First-principles data

| compound | space group | case | theory | remark | result | experiment |
|---|---|---|---|---|---|---|
| YSc2SiC | P4/mmm | - | MACE-MPA-0 (machine-learned potential) | - | atomic volume 18.9 Å³/atom | - |
| ThOHI | No. 166 | - | r2SCAN+D4 | - | effective mass of electrons 1.98 m₀ | - |
| AlY₃O₆ | No. 36 | Vac_{O}, Wyckoff 8b, (x, y, z) = (0.16, 0.02, 0.27) | HSE06 hybrid DFT | - | double donor level (2+/+) above E_v 3.43 eV; double donor level (2+/+) below E_c 2.65 eV; donor level (+/0) above E_v 4.34 eV; donor level (+/0) below E_c 1.73 eV; acceptor level (0/-) above E_v 5.62 eV; acceptor level (0/-) below E_c 0.46 eV | - |
| C₂H₁₄F₂Fe₂N₂O₁₀S₂ | No. 2 | - | r2SCAN+U+rVV10 | - | C45 -7.8 GPa; C46 -4.4 GPa; C56 1.5 GPa | - |
| Rh3P2 | P-4m2 | - | r2SCAN meta-GGA | - | density of electronic states at ε_F 0.44 per eV per atom | - |
| MgSbAsO₆ | No. 163 | - | r2SCAN meta-GGA | - | average Mg vibrational frequency ω_av 260 cm⁻¹; average Sb vibrational frequency ω_av 244 cm⁻¹; average As vibrational frequency ω_av 319 cm⁻¹; average O vibrational frequency ω_av 507 cm⁻¹ | - |
| InSbTe₂ | No. 160 | - | r2SCAN + SOC | The undoped crystal's own electrons and holes change the coefficient by 10 μV/K or more up to 10²⁰ per cm³ at 300 K, up to 10²⁰ at 600 K and up to 10²⁰ at 900 K, and the second set's often at heavier doping and lower temperature too. Those values hang on the overlap, and on giving electrons and holes the same relaxation time. r2SCAN can close a real gap. HSE06 gives these bands no gap | 300 K conductivity-to-relaxation-time ratio (undoped) 14 ×10¹⁸ per Ω m s; 600 K conductivity-to-relaxation-time ratio (undoped) 21 ×10¹⁸ per Ω m s; 900 K conductivity-to-relaxation-time ratio (undoped) 30 ×10¹⁸ per Ω m s | - |
| La4O4Se3 | Amm2 | - | r2SCAN + SOC | - | 900 K conductivity-to-relaxation-time ratio (undoped) 0.00035 ×10¹⁸ per Ω m s | - |
| InCdZr₂ | No. 65 | - | r2SCAN meta-GGA | - | V_zz at the Zr nucleus 5.03 ×10²¹ V/m²; (V_xx − V_yy)/V_zz at the Zr site 0.04; magnitude of C_Q(Zr) 21.4 MHz; highest-frequency Zr NQR line 6.42 MHz; V_zz at the Cd nucleus -7.57 ×10²¹ V/m²; (V_xx − V_yy)/V_zz at the Cd site 0.15 | - |
| potassium hexafluoromanganate (K₂MnF₆) | No. 225 | - | r2SCAN+U | - | Pugh ratio (K/G) 2.05; longitudinal elastic wave velocity (v_l) 3.57 km/s; transverse speed of sound 1.94 km/s; mean acoustic wave velocity 2.16 km/s; Debye temperature θ_D 262 K; minimum phonon thermal conductivity 0.68 W/mK | - |
| Cr₃CP | No. 63 | - | r2SCAN meta-GGA | - | density of electronic states at ε_F 0.23 per eV per atom | - |
| film of CuInSe₂ (110) on CuGaSe₂ (110) | - | - | r2SCAN+rVV10 | - | W_sep 1.10 J m-2; shortest interatomic distance across the interface 2.38 angstrom; interfacial dipole energy 0.0122 eV | - |
| Ni0.5Fe0.5WO4 | P2/c | random alloy | HSE06 hybrid DFT | - | calculated band gap 2.12 eV | - |
| glassy Si₀.₉₅Ge₀.₀₅O₂ | - | - | r2SCAN+rVV10 | a learned potential made the glass; the cells have voids | density 2.24 g/cc | - |
| titanium tritelluride (TiTe₃) | No. 123 | - | DFT-LDA | - | net magnetic moment μ 0.44 μB per atom | - |
| Pd₅Te | No. 12 | - | isotropic Eliashberg theory in r2SCAN | - | isotropic Eliashberg T_c (r2SCAN) 0.0 K | Pd5Te (phase not stated): superconducting temperature = 0.4 K |
| GaCu₂Mg₂ | No. 71 | - | r2SCAN meta-GGA | - | V_zz at the Mg nucleus -0.57 ×10²¹ V/m²; (V_xx − V_yy)/V_zz at the Mg site 0.83; magnitude of C_Q(Mg) 2.74 MHz; highest-frequency Mg NQR line 0.745 MHz; V_zz at the Cu nucleus 5.01 ×10²¹ V/m²; (V_xx − V_yy)/V_zz at the Cu site 0.88 | - |
| Al₂SiTe | No. 122 | - | HSE06 hybrid DFT | - | electronic contribution to the dielectric constant 9.42; refractive index 3.07; birefringence 0.023; normal-incidence reflectance below the band gap 0.258; electronic polarizability 18.5 Å³ per formula unit | - |
| Sn2SbTe | R-3m | - | r2SCAN+rVV10 | - | CIE L* 88; a* coordinate in CIELAB color space 0.00; b* -4; chroma C* 4 | - |
| Sc₄BiTeSe₂ | No. 10 | - | r2SCAN meta-GGA | - | plasma frequency 3.22 eV; r.m.s. Fermi speed 4.23 ×10⁵ m/s; ρ_0λ product 21.5 ×10⁻¹⁶ Ω m²; ħω_p,min 2.42 eV; largest principal plasma frequency 3.60 eV; resistivity scaling figure of merit ρλ for the best axis 17.6 ×10⁻¹⁶ Ω m² | - |
| LaMgRh | Pnma | neutral La vacancy | r2SCAN meta-GGA | - | change in net magnetic moment per vacancy 0.00 Bohr magnetons | - |
| Fr₂S₃ | No. 36 | - | r2SCAN+rVV10 | - | energy above hull (E_hull) 0.0 meV atom⁻¹; density 5.13 g/cc; E_form (SOC) -0.963 eV per atom | - |
| C₃₆H₃₄N₂NiO₆ | No. 2 | - | r2SCAN+rVV10 | - | local magnetic moment on Ni 1.64 Bohr magnetons | - |
| RuLaRa₂O₆ | No. 225 | - | r2SCAN+rVV10 | not the ground state | maximum local spin moment 1.804 Bohr magnetons | - |